Calculated properties

## Zn2Ge3O8 [No. 212]
GW (G₀W₀@r²SCAN) results
quasi-particle pole strength at the valence band top: 0.79
spectral weight of the quasiparticle peak at the CBM: 0.84

## CaNi4O8 [No. 166]
GW (G₀W₀@r²SCAN) results
quasi-particle pole strength at the valence band top: 0.56
spectral weight of the quasiparticle peak at the CBM: 0.66

## SrTi4O8 [No. 2]
GW (G₀W₀@r²SCAN) results
quasi-particle pole strength at the valence band top: 0.62
spectral weight of the quasiparticle peak at the CBM: 0.69

## La2Cu2O2TeSe [No. 99]
GW (G₀W₀@r²SCAN) results
quasi-particle pole strength at the valence band top: 0.75
spectral weight of the quasiparticle peak at the CBM: 0.79